DFT results

Vac(O) in rhombohedral yttrium oxyfluoride (space group R-3m) (defect formation energy minimized over growth conditions) was studied in r2SCAN with HSE06 band edges (remark: further charges may be stable), where its formation energy in the +2 charge state with the Fermi level at the valence band maximum equals -8.47 eV, its formation energy in the +1 charge state with the Fermi level at the valence band maximum equals -4.09 eV, its formation energy in the 0 charge state with the Fermi level at the valence band maximum equals 0.70 eV, its formation energy in the -1 charge state with the Fermi level at the valence band maximum equals 6.66 eV and its formation energy in the -2 charge state with the Fermi level at the valence band maximum equals 12.89 eV. Within r2SCAN with HSE06 band edges, Cl(S) in Cd3BeS4 (space group P-43m) (defect formation energy minimized over growth conditions) (remark: further charges may be stable) is found to have a formation energy in the +1 charge state with the Fermi level at the valence band maximum of -1.43 eV and a formation energy in the -1 charge state with the Fermi level at the valence band maximum of 3.81 eV. Within r2SCAN with HSE06 band edges, F(O) in BaW2TeO9 (space group P2_1) (under growth conditions most conducive to the defect, on the 2a site at (0.01, 0.14, 0.7)) is found to have a formation energy in the +1 charge state with the Fermi level at the valence band maximum of -2.06 eV, a formation energy in the 0 charge state with the Fermi level at the valence band maximum of 1.50 eV and a formation energy in the -1 charge state with the Fermi level at the valence band maximum of 5.56 eV. Vac(Si) in Ag2CdSiSe3S (space group Cm) (defect formation energy minimized over growth conditions) was studied in r2SCAN+rVV10 with HSE06 band edges, where its formation energy in the +2 charge state with the Fermi level at the valence band maximum equals 1.51 eV, its formation energy in the +1 charge state with the Fermi level at the valence band maximum equals 1.97 eV, its formation energy in the -1 charge state with the Fermi level at the valence band maximum equals 2.95 eV, its formation energy in the -2 charge state with the Fermi level at the valence band maximum equals 4.03 eV, its formation energy in the -3 charge state with the Fermi level at the valence band maximum equals 5.81 eV and its formation energy in the -4 charge state with the Fermi level at the valence band maximum equals 7.74 eV. Within r2SCAN with HSE06 band edges, F on O's site in LiZn(CO3)(OH) (space group Pmn21) (site 2a at 0 0.53 0.94, in the growth that favours it most) is found to have a formation energy in the +1 charge state with the Fermi level at the valence band maximum of -1.40 eV and a formation energy in the -1 charge state with the Fermi level at the valence band maximum of 6.23 eV. Vac(In) in InAsS3 (space group Pnma) (defect formation energy minimized over growth conditions) was studied in r2SCAN+rVV10 with HSE06 band edges (remark: further charges may be stable), where its formation energy in the +3 charge state with the Fermi level at the valence band maximum equals -1.26 eV, its formation energy in the +2 charge state with the Fermi level at the valence band maximum equals -0.04 eV, its formation energy in the +1 charge state with the Fermi level at the valence band maximum equals 0.38 eV, its formation energy in the -1 charge state with the Fermi level at the valence band maximum equals 2.10 eV, its formation energy in the -2 charge state with the Fermi level at the valence band maximum equals 4.03 eV and its formation energy in the -3 charge state with the Fermi level at the valence band maximum equals 6.29 eV. Ta(Ti) in Ba2TiS4 (space group Pnma) (defect formation energy minimized over growth conditions) was studied in r2SCAN+rVV10 with HSE06 band edges (remark: further charges may be stable), where its formation energy in the +1 charge state with the Fermi level at the valence band maximum equals -1.39 eV and its formation energy in the 0 charge state with the Fermi level at the valence band maximum equals 1.22 eV. Within r2SCAN with HSE06 band edges, Cd(i) in cadmium cyanamide (space group R-3m) (equilibrated with the crystal's decomposition phases) (remark: further charges may be stable) is found to have a formation energy in the +1 charge state with the Fermi level at the valence band maximum of 2.29 eV and a formation energy in the 0 charge state with the Fermi level at the valence band maximum of 3.12 eV.